DFT results

NiTa (No. 11) | PBEsol+DMFT | Sommerfeld constant 5.692 mJ/(mol K²)
Ba2O9Ta5 (No. 123) | DFT (r2SCAN) | energy above the hull (EAH) 15 meV atom⁻¹ | atomization energy per atom 7.17 eV per atom | density of states at the Fermi energy 0.13 per eV per atom | band value of the electronic specific heat coefficient 4.8 mJ/(mol K²) | volumetric mass density 10.35 g cm⁻³ | SOC-corrected formation energy -2.828 eV per atom
Al2OY4 (No. 139) | a learned potential, harmonic, at constant volume, without any electrons' part, on a structure that the potential relaxed and DFT didn't | lattice specific heat C_v at 298 K (harmonic phonons, ML potential) 160.3 J/(mol K)
AgRhSr3 (No. 14) | DFT (r2SCAN) | energy above the hull (EAH) 33 meV atom⁻¹ | atomization energy per atom 2.95 eV per atom | density of states at the Fermi energy 0.52 per eV per atom | band value of the electronic specific heat coefficient 6.10 mJ/(mol K²) | volumetric mass density 4.73 g cm⁻³
AgAl6 (No. 166) | DFT (r2SCAN) | energy above the hull (EAH) 8 meV atom⁻¹ | atomization energy per atom 3.49 eV per atom | density of states at the Fermi energy 0.31 per eV per atom | band value of the electronic specific heat coefficient 5.18 mJ/(mol K²) | volumetric mass density 3.97 g cm⁻³
Br4S9V4 (No. 129) | r2SCAN+rVV10 | vibrational entropy S_vib at T = 50 K 56 J/(mol K) | vibrational entropy S_vib at T = 100 K 160 J/(mol K) | vibrational entropy S_vib at T = 200 K 350 J/(mol K) | vibrational entropy S_vib at T = 298 K 490 J/(mol K) | vibrational entropy S_vib at T = 600 K 765 J/(mol K) | vibrational entropy S_vib at T = 1000 K 978 J/(mol K)
Co2Ge3Sc3 (No. 63) | DFT (r2SCAN) | energy above the hull (EAH) 12 meV atom⁻¹ | atomization energy per atom 4.87 eV per atom | density of states at the Fermi energy 0.35 per eV per atom | band value of the electronic specific heat coefficient 6.64 mJ/(mol K²) | volumetric mass density 5.93 g cm⁻³
AlIrRuTa (No. 47) | DFT-PBEsol | min. optical phonon freq. at Γ (imag. as negative) 87.92 1/cm | average linear thermal expansion coefficient at room temperature 7.724 10⁻⁶/K | Grüneisen γ(300 K) 2.270 | constant-pressure heat capacity (Cp) at room temperature 95.80 J/(mol K) | S_298.15 134.96 J/(mol K)